ZnSiSb2 (I-42d), temperature: 300, bands: hse06, carriers: electrons, doping: 19
functional: r²SCAN's bands fitted to HSE06's (with spin-orbit coupling)
band gap of the bands used, in HSE06 with spin-orbit coupling: 0.99 eV

bytízite (Cu<sub>3</sub>SbSe<sub>3</sub>)
functional: r²SCAN
bulk over shear modulus: 2.67
longitudinal sound speed: 3.72 km/s
transverse sound speed: 1.86 km/s
mean sound speed: 2.09 km/s
Debye temperature: 226 K
minimum lattice thermal conductivity: 0.55 W/(m K)

beta-Si3N4 (P63/m), Al on Si's site next to interstitial O
functional: HSE
remark: the host may rearrange around Al_Si–O_i(-3)
transition level above valence band (-1/-3): 2.99 eV
transition level below conduction band (-1/-3): 2.79 eV

Nb<sub>3</sub>MnFe<sub>8</sub> intermetallic (R3m)
functional: r²SCAN
volume: 13.4 Å³ per atom

Zn2TeSe (Cm), N on Se's site, site 2a at 0.18 0 0.05, in the growth that favours it most
functional: r²SCAN+rVV10 with HSE06 band edges
formation energy with Fermi level at valence band top (charge 0): 2.33 eV
formation energy with Fermi level at valence band top (charge -1): 2.38 eV

CrMnPd<sub>6</sub> intermetallic (P4/mmm)
functional: r²SCAN
formation energy: -0.26 eV per atom

zirconium nickel rhodium boride Zr<sub>2</sub>Ni<sub>2</sub>Rh<sub>4</sub>B (I4/mmm)
functional: r²SCAN
magnetic moment: 0.04 μB per atom

AgZrSi2O7 (C2), at 300 K
functional: r²SCAN
lattice thermal conductivity: 2.2 W/(m K)
isotopically pure lattice thermal conductivity: 2.2 W/(m K)
lattice thermal conductivity in 100 nm grains: 1.9 W/(m K)
lattice thermal diffusivity: 0.93 mm²/s
isochoric heat capacity: 2.32 MJ/(m³ K)
heat capacity weighted anharmonic linewidth percent of frequency: 4.4

thallium copper hafnium telluride TlCuHfTe<sub>3</sub> (Pnma)
functional: perturbation theory (r²SCAN)
electronic permittivity, as AMSET was given it: 13.1

bismuth magnesium vanadium oxide BiMgVO<sub>5</sub> (P2<sub>1</sub>/c), vacancy on the magnesium sublattice, in the growth limit that most favours this defect
functional: r²SCAN with HSE06 band edges
remark: further charges may be stable
formation energy with Fermi level in mid gap: 2.31 eV

Sr<sub>4</sub>Ge<sub>5</sub>Si<sub>2</sub> (P2/m)
functional: r²SCAN
elastic constant (C46): -1.2 GPa

lanthanum gold zinc silicide La<sub>2</sub>Au<sub>4</sub>ZnSi<sub>3</sub> (P-4m2)
functional: r²SCAN
volume: 19.8 Å³ per atom

strontium nickel copper antimonide Sr<sub>2</sub>NiCuSb<sub>2</sub> (P-6m2), (0001)-plane biaxial strain: -1.2%
functional: r²SCAN+rVV10
volume: 25.0 Å³ per atom

CoRuIr intermetallic (Imm2)
functional: r²SCAN
site moments (Co): 1.65 μB
site moments (Ru): -0.15 μB

iron aluminum tungsten oxide FeAlW<sub>2</sub>O<sub>8</sub> (P-1)
functional: r²SCAN+U shifted to the HSE06 gap
refractive index at 589 nm (at 25° from c): 1.97
refractive index at 589 nm (at 7° from a): 2.29
refractive index at 589 nm (at 26° from b): 2.47

CuGeO<sub>3</sub> (P2<sub>1</sub>/c), (001)-plane biaxial strain: -1.5%
functional: PBEsol+DMFT
largest lasting moment of a d shell in the paramagnet: 0.878 μB
largest instantaneous moment of a d shell: 0.952 μB

zinc tungsten nitride ZnWN<sub>2</sub> (P6<sub>3</sub>/mmc), temp. 600 K
functional: r²SCAN
median speed (heat carriers along the worst direction): 2.3 km/s
median lifetime (heat carriers along the worst direction): 3.0 ps

ordered Ta<sub>0.5</sub>Nb<sub>0.5</sub>Se<sub>2</sub> (C2/m)
functional: r²SCAN+rVV10
exfoliation energy: 24.8 meV/Å²
exfoliation energy: 87 meV/atom
layer states at Fermi level: 0.64 per eV per atom
layer work function: 4.93 eV
layer thickness between outermost nuclei: 3.28 Å

VW intermetallic (Cmmm)
functional: Eliashberg theory (on r²SCAN's linear response, with PBEsol's spin-orbit correction)
Sommerfeld coefficient γ in r2SCAN, with any correction for spin-orbit coupling: 6.99 mJ/(mol K²)
superconducting temperature by anisotropic Eliashberg theory in r2SCAN, with any correction for spin-orbit coupling: 1.3 K
electron-phonon coupling λ in r2SCAN, with any correction for spin-orbit coupling: 0.48
superconducting temperature by isotropic Eliashberg theory in r2SCAN, with any correction for spin-orbit coupling: 1.1 K
London penetration depth without defects in r2SCAN, with any correction for spin-orbit coupling: 35 nm
coherence length without defects in r2SCAN, with any correction for spin-orbit coupling: 429 nm

tetragonal HfH<sub>2</sub> (112) on cubic ZnS (110), lattice match 2
functional: r²SCAN+rVV10
remark: this method failed a lab check: work of separation
work of separation: 1.44 J/m²

Sc2C (P-3m1), at 600 K
functional: r²SCAN
median speed (heat carriers along the worst direction): 4.4 km/s
median lifetime (heat carriers along the worst direction): 17 ps

Al2SiO5 (Pnnm), Si on Al's site, site 4g at 0.13 0.36 0, in the growth that favours it most
functional: r²SCAN with HSE06 band edges
remark: further charges may be stable
formation energy with Fermi level in mid gap: 0.10 eV

zinc-blende GaSb (F-43m)
functional: B1WC
calculated band gap: 0.93 eV
lab value: band gap = 0.75 eV (zincblende, 300 K)

BiCuPtS2 (Cmc21), neutral S vacancy, S-rich
functional: r²SCAN
formation energy: 1.10 eV